Simulation summary

1. AuCu$_5$ in Cmmm, no. 65: r²SCAN E above hull 8 meV per atom, crystal binding energy relative to isolated atoms 3.84 eV/atom, DOS(E$_F$) 0.30 per eV per atom, γ$_{bare}$ 4.20 mJ/(mol K²), crystal density 11.38 g cm⁻³, ΔE$_f$ with SOC -0.028 eV/atom
2. Ag$_3$Sn-based alloy with site fractions of 4/18 Pt on the Ag sublattice and 1/6 Ga on the Sn sublattice: r²SCAN (remark: it fails the test of stability) relative formation volume -6.20 %, heat of formation -0.134 eV/atom, energy with respect to the most stable combination of other phases 0.11 eV/atom
3. Hf$_5$Ru$_6$Sn in Immm, no. 71: r²SCAN E above hull 4 meV per atom, crystal binding energy relative to isolated atoms 6.87 eV/atom, DOS(E$_F$) 0.08 per eV per atom, γ$_{bare}$ 2.2 mJ/(mol K²), crystal density 13.35 g cm⁻³, ΔE$_f$ with SOC -0.808 eV/atom
4. PuSbTe in P4/nmm, no. 129: r2SCAN+rVV10 E above hull 0.0 meV per atom, crystal binding energy relative to isolated atoms 4.14 eV/atom, DOS(E$_F$) 0.17 per eV per atom, γ$_{bare}$ 1.20 mJ/(mol K²), crystal density 9.52 g cm⁻³, ΔE$_f$ with SOC -1.115 eV/atom
5. Er$_2$Ga$_{10}$Os$_3$ in P4/mbm, no. 127: r²SCAN (remark: 4f levels left out) E above hull 0.0 meV per atom, DOS(E$_F$) 0.19 per eV per atom, γ$_{bare}$ 6.8 mJ/(mol K²), crystal density 10.8 g cm⁻³, ΔE$_f$ with SOC -0.489 eV/atom
6. ordered Ba0.5Ca0.5Rh2In in P2/m, +1.2% (001) biaxial strain: PBEsol+DMFT Sommerfeld constant 9.460 mJ/(mol K²)
7. HfP$_2$S$_6$ in P4$_2$/m, no. 84: r²SCAN vibrational contribution to the entropy at 50 K 28.8 J/(mol K), vibrational contribution to the entropy at 100 K 81.0 J/(mol K), vibrational contribution to the entropy at 200 K 173.7 J/(mol K), vibrational contribution to the entropy at 298 K 244.8 J/(mol K), vibrational contribution to the entropy at 600 K 387.0 J/(mol K), vibrational contribution to the entropy at 1000 K 497.7 J/(mol K)
8. HfInPt in P$\bar{6}$2c, no. 190: r²SCAN E above hull 1 meV per atom, crystal binding energy relative to isolated atoms 5.68 eV/atom, DOS(E$_F$) 0.33 per eV per atom, γ$_{bare}$ 2.31 mJ/(mol K²), crystal density 14.12 g cm⁻³, ΔE$_f$ with SOC -0.865 eV/atom
9. Ca$_2$InSn in P4/mmm, no. 123: r²SCAN E above hull 60 meV per atom, crystal binding energy relative to isolated atoms 3.09 eV/atom, DOS(E$_F$) 0.31 per eV per atom, γ$_{bare}$ 2.96 mJ/(mol K²), crystal density 4.70 g cm⁻³, ΔE$_f$ with SOC -0.640 eV/atom
10. In$_2$Ru in Fddd, no. 70: PBEsol lowest zone-centre optic mode frequency (negative when imaginary) 42.83 cm⁻¹, average linear thermal expansion coefficient at room temperature 12.39 10⁻⁶/K, Grüneisen parameter at room temperature 2.194, constant-pressure heat capacity (Cp) at room temperature 73.98 J/(mol K), entropy (298.15 K) 113.46 J/(mol K)
11. O$_5$VW in C2/c, no. 15: PBEsol+DMFT Sommerfeld constant 12.103 mJ/(mol K²)
12. CuAu-type InMg: r²SCAN isochoric molar heat capacity at 50 K 21.8 J/(mol K), isochoric molar heat capacity at 100 K 37.4 J/(mol K), isochoric molar heat capacity at 200 K 46.0 J/(mol K), isochoric molar heat capacity at 298 K 48.0 J/(mol K), isochoric molar heat capacity at 600 K 49.4 J/(mol K), isochoric molar heat capacity at 1000 K 49.8 J/(mol K)
13. LaNi$_2$P$_4$ in I4/mmm, no. 139: r²SCAN E above hull 45 meV per atom, crystal binding energy relative to isolated atoms 4.65 eV/atom, DOS(E$_F$) 0.24 per eV per atom, γ$_{bare}$ 4.06 mJ/(mol K²), crystal density 5.42 g cm⁻³
14. Ba$_2$Cu$_3$Pd in Fmmm, no. 69: r²SCAN E above hull 57 meV per atom, crystal binding energy relative to isolated atoms 3.48 eV/atom, DOS(E$_F$) 0.39 per eV per atom, γ$_{bare}$ 5.52 mJ/(mol K²), crystal density 6.39 g cm⁻³
15. Au$_8$Ba$_3$Bi$_3$ in C2/m, no. 12: r2SCAN+rVV10 E above hull 66 meV per atom, crystal binding energy relative to isolated atoms 3.73 eV/atom, DOS(E$_F$) 0.34 per eV per atom, γ$_{bare}$ 11.1 mJ/(mol K²), crystal density 11.93 g cm⁻³, ΔE$_f$ with SOC -0.506 eV/atom
16. Pd$_3$Pt$_4$V in I4/mmm, no. 139: r²SCAN E above hull 9 meV per atom, crystal binding energy relative to isolated atoms 5.24 eV/atom, DOS(E$_F$) 1.23 per eV per atom, γ$_{bare}$ 23.20 mJ/(mol K²), crystal density 16.1 g cm⁻³, ΔE$_f$ with SOC -0.278 eV/atom
17. MgCu2 in Fd-3m: r²SCAN vibrational contribution to the entropy at 50 K 6.9 J/(mol K), vibrational contribution to the entropy at 100 K 28.5 J/(mol K), vibrational contribution to the entropy at 200 K 67.5 J/(mol K), vibrational contribution to the entropy at 298 K 94.5 J/(mol K), vibrational contribution to the entropy at 600 K 144.9 J/(mol K), vibrational contribution to the entropy at 1000 K 182.7 J/(mol K); vs experimental value: standard entropy = 97.9 J/(mol K) (cubic, 298 K)
18. C$_2$Mo$_3$N$_2$Ti$_5$ in C2, no. 5: PBEsol+DMFT Sommerfeld constant 22.64 mJ/(mol K²)
19. Au$_3$Ba$_8$ in R$\bar{3}$, no. 148: r²SCAN E above hull 41 meV per atom, crystal binding energy relative to isolated atoms 2.84 eV/atom, DOS(E$_F$) 1.04 per eV per atom, γ$_{bare}$ 27.1 mJ/(mol K²), crystal density 5.20 g cm⁻³, ΔE$_f$ with SOC -0.431 eV/atom
20. Ba3Zn2Ga2 in C2/m: r²SCAN E above hull 61 meV per atom, crystal binding energy relative to isolated atoms 2.42 eV/atom, DOS(E$_F$) 0.78 per eV per atom, γ$_{bare}$ 12.81 mJ/(mol K²), crystal density 5.00 g cm⁻³
21. MgNi$_{14}$Ta in P4/mmm, no. 123: r²SCAN E above hull 43 meV per atom, crystal binding energy relative to isolated atoms 4.75 eV/atom, DOS(E$_F$) 0.91 per eV per atom, γ$_{bare}$ 34.4 mJ/(mol K²), crystal density 9.52 g cm⁻³, ΔE$_f$ with SOC -0.076 eV/atom
22. Ba2PrRuO6 in C2/m: r²SCAN vibrational contribution to the entropy at 50 K 29 J/(mol K), vibrational contribution to the entropy at 100 K 87 J/(mol K), vibrational contribution to the entropy at 200 K 189 J/(mol K), vibrational contribution to the entropy at 298 K 266 J/(mol K), vibrational contribution to the entropy at 600 K 423 J/(mol K), vibrational contribution to the entropy at 1000 K 547 J/(mol K)
23. MoPd4Pt4 in I4/mmm: r²SCAN E above hull 0.0 meV per atom, crystal binding energy relative to isolated atoms 5.14 eV/atom, DOS(E$_F$) 1.05 per eV per atom, γ$_{bare}$ 22.32 mJ/(mol K²), crystal density 15.93 g cm⁻³, ΔE$_f$ with SOC -0.161 eV/atom
24. B$_2$Co$_{13}$La$_3$ in P6/mmm, no. 191: r²SCAN E above hull 94 meV per atom, crystal binding energy relative to isolated atoms 4.80 eV/atom, DOS(E$_F$) 0.93 per eV per atom, γ$_{bare}$ 39.6 mJ/(mol K²), crystal density 8.22 g cm⁻³
25. Ca2Zn2Bi3 in C2/m: r2SCAN+rVV10 E above hull 40 meV per atom, crystal binding energy relative to isolated atoms 2.74 eV/atom, DOS(E$_F$) 0.019 per eV per atom, γ$_{bare}$ 0.28 mJ/(mol K²), crystal density 7.19 g cm⁻³, ΔE$_f$ with SOC -0.516 eV/atom
26. BiOF in Pnma: r2SCAN+rVV10 isochoric molar heat capacity at 50 K 18.9 J/(mol K), isochoric molar heat capacity at 100 K 38.4 J/(mol K), isochoric molar heat capacity at 200 K 57.9 J/(mol K), isochoric molar heat capacity at 298 K 65.7 J/(mol K), isochoric molar heat capacity at 600 K 72.3 J/(mol K), isochoric molar heat capacity at 1000 K 73.8 J/(mol K)
27. Ag$_5$Al$_2$Ga$_2$ in C2/m, no. 12: r²SCAN E above hull 89 meV per atom, crystal binding energy relative to isolated atoms 2.98 eV/atom, DOS(E$_F$) 0.28 per eV per atom, γ$_{bare}$ 6.03 mJ/(mol K²), crystal density 7.96 g cm⁻³
28. 1T-Se$_2$V in P$\bar{3}$m1, no. 164, uniaxial strain ε = +1% along [0001]: PBEsol+DMFT Sommerfeld constant 11.853 mJ/(mol K²)
29. amorphous Si$_{0.05}$P$_{0.15}$Te$_{0.5}$S$_{0.3}$: r2SCAN+rVV10 (remark: a learned potential made the glass; the alloy has partly unmixed) S$_{vib}$(300 K) 4.80 k_B per atom, E$_{ZPE}$ 33.1 meV per atom
30. Rh4Ni5 in I4/mmm, (100) surface, 7.7 Å film: PBEsol+DMFT Sommerfeld constant 106.29 mJ/(mol K²)
31. GeSe$_4$Sn$_3$ in P2/c, no. 13: r2SCAN+rVV10 E above hull 59 meV per atom, crystal binding energy relative to isolated atoms 3.52 eV/atom, DOS(E$_F$) 0.006 per eV per atom, γ$_{bare}$ 0.112 mJ/(mol K²), crystal density 5.91 g cm⁻³, ΔE$_f$ with SOC -0.352 eV/atom
32. Ca$_2$Mg$_6$Y in P6/mmm, no. 191: r²SCAN E above hull 80 meV per atom, crystal binding energy relative to isolated atoms 2.10 eV/atom, DOS(E$_F$) 0.78 per eV per atom, γ$_{bare}$ 16.65 mJ/(mol K²), crystal density 2.07 g cm⁻³